First-principles data

ErCo9In2 (space group P63/mmc) was studied in PBE, where its conventional cell volume (Z = 2) equals 331.7 Å³.
Within r²SCAN, RbNbI2Cl4 (space group P-1) is found to have a unit cell volume of 273.4 Å³ and a number of formula units Z of 1.
NaMn5F12 (space group Cmmm) was studied in PBE+U, where its unit-cell volume equals 487.8 Å³ and its number of atoms in the cell equals 36.
Within vdW-DF3-opt1, NiAs-type ScTe is found to have a cell volume V of 99.37 Å³ and a number of formula units Z of 2.
CsCl-type AuGd was studied in SevenNet-0 (machine-learned potential), where its cell volume V equals 48.49 Å³ and its number of formula units Z equals 1.
BaZnSnSi2 (space group I-4m2) was studied in PET-MAD-S 1.6 (machine-learned potential), where its unit cell volume (Z = 2) equals 234.4 Å³ and its volume per atom equals 23.44 Å³.
Within r²SCAN, wolframite-type MnMoO4 (space group P2/c) is found to have a conventional cell volume of 135.1 Å³ and a number of atoms in the cell of 12.
Within r²SCAN, La3CoGa3Sn2 (space group P-62m) is found to have a volume of the unit cell (Z = 1) of 219.0 Å³.
C30H36Br2N2O4 (space group P-1) was studied in LDA, where its volume of the conventional unit cell (74 atoms) equals 625.4 Å³.
Within HSE06, SiGe (space group Pnnm) is found to have a conventional cell volume of 170.7 Å³ and a number of atoms in the cell of 8.
NaScHfO4 (space group Pmc21) was studied in r²SCAN, where its volume of the conventional unit cell equals 337.7 Å³ and its number of formula units Z equals 4.
RbTlBa2Cl6 (space group R3) was studied in PET-OMAD-S (machine-learned potential), where its conventional cell volume (hexagonal axes) equals 1107 Å³, its number of atoms in the cell equals 30 and its volume per atom equals 36.90 Å³.
Zr5TaPd2Zn4 (space group I4/mmm) was studied in r²SCAN, where its conventional cell volume (Z = 2) equals 431.2 Å³.
Within r²SCAN, Y7In3C2 (space group Cmmm) is found to have a cell volume (24 atoms) of 582.5 Å³.
ScInBN3 (space group P-3m1) was studied in PBE, where its unit cell volume equals 119.8 Å³ and its number of formula units Z equals 2.
Within r²SCAN, Li3CuB3O7 (space group P-1) is found to have a unit cell volume of 270.5 Å³ and a number of atoms in the cell of 28.
Within r²SCAN, ScPtCd2 (space group Cmcm) is found to have a unit cell volume of 319.5 Å³, a number of formula units Z of 4 and a volume per atom of 19.97 Å³.
MgMnTc2O6 (space group R3) was studied in r2SCAN+U, where its unit cell volume (hexagonal axes, Z = 3) equals 330.3 Å³ and its volume per atom equals 11.01 Å³.
AlB2N3 (space group P3m1) was studied in PBEsol, where its unit cell volume (6 atoms) equals 44.24 Å³.
Within HSE06, Cs2CaMgBi2 (space group P-4m2) is found to have a unit cell volume (Z = 1) of 253.0 Å³ and a volume per atom of 42.16 Å³.
Within r2SCAN+D3(BJ), In2Bi2Se5 (space group P-3m1) is found to have a volume of the conventional unit cell of 243.4 Å³ and a number of atoms in the cell of 9.
Within r2SCAN+rVV10, In5PSb4 (space group I-4) is found to have a unit cell volume of 651.3 Å³ and a number of atoms in the cell of 20.
Within r2SCAN+D4, SrGa2S4 (space group Fddd) is found to have a cell volume of 5217 Å³, a number of formula units Z of 32 and a volume per atom of 23.29 Å³.
K3LiCd2F9 (space group P-3m1) was studied in r²SCAN, where its unit-cell volume equals 222.9 Å³, its number of atoms in the cell equals 15 and its volume per atom equals 14.86 Å³.
Ta3SiBi2 (space group Cm) was studied in r²SCAN, where its volume of the conventional unit cell (156 atoms) equals 3669 Å³.
Within r²SCAN, C3Bi2Se2 (space group C2/m) is found to have a volume of the unit cell of 1281 Å³ and a number of formula units Z of 8.
SnSi5 (space group Amm2) was studied in PBE, where its unit cell volume equals 543.0 Å³ and its number of formula units Z equals 4.
Within r2SCAN+U, Tl3MnI5 (space group I4/mcm) is found to have a cell volume (Z = 4) of 1413 Å³.
GeSiC2 (space group R3m) was studied in GFN1-xTB (tight binding), where its conventional cell volume (hexagonal axes) equals 146.5 Å³, its number of formula units Z equals 3 and its volume per atom equals 12.21 Å³.
Zr2TiHfN4 (space group P3m1) was studied in r2SCAN+SOC, where its unit cell volume equals 90.61 Å³, its number of formula units Z equals 1 and its volume per atom equals 11.33 Å³.
Within r²SCAN, Sc2MnPt9 (space group P4/mmm) is found to have a cell volume (Z = 1) of 186.0 Å³.
Within r²SCAN, Sc4S (space group R-3m) is found to have a unit-cell volume (hexagonal axes) of 342.5 Å³ and a number of formula units Z of 3.